Compound & Space group & Case & Theory & Result & experiment \\
\hline
rubidium vanadium fluoride (Rb$_2$VF$_6$) & I4/mmm & - & r2SCAN+U & volume 17.2 Å³/atom & - \\
cesium sulfide (CsS$_3$) & P$\bar{1}$ & - & r2SCAN+rVV10 & formation energy -0.69 eV/atom & - \\
nickel iron titanium oxide (NiFe$_2$TiO$_6$) & Pc & - & r2SCAN+U & density 5.13 g/cm³; energy above competing phases 48 meV/atom & - \\
B3 beryllium selenide & - & -1.5% biaxial strain in the (001) plane & PBEsol & theoretical smallest direct gap 4.389 eV & unstrained BeSe (zincblende, F-43m): smallest direct gap = 5.5 eV (direct gap at zone centre) \\
magnesium zinc telluride (MgZnTe$_2$) & P$\bar{4}$m2 & -0.5% biaxial strain in the (001) plane & PBEsol & lowest optical phonon at the zone centre (negative if imaginary) 51.39 cm⁻¹; mean lattice thermal conductivity at 300 K 9.927 W/(m K); lattice thermal conductivity across the c axis at 300 K 10.49 W/(m K); lattice thermal conductivity along the c axis at 300 K 8.791 W/(m K); mean lattice thermal conductivity at 300 K with a single isotope of each element 10.27 W/(m K) & - \\
B2NP & P-6m2 & - & GLLB-SC & hole mass (harmonic mean over directions) 0.114 m_e & - \\
rubidium mercury oxide (Rb$_2$HgO$_2$) & I4/mmm & - & r2SCAN & change of the mean refractive index with pressure 16.47 10⁻³ per GPa; largest stress-optic coefficient 10.35 per TPa; largest acousto-optic figure of merit for longitudinal sound 11.16 10⁻¹⁵ s³/kg; largest Brillouin figure n⁷p²/ρv 169.4 10⁻⁹ m² s/kg & - \\
rubidium tin trichloride & Pnma & - & r2SCAN+rVV10 & formation energy -1.66 eV/atom & - \\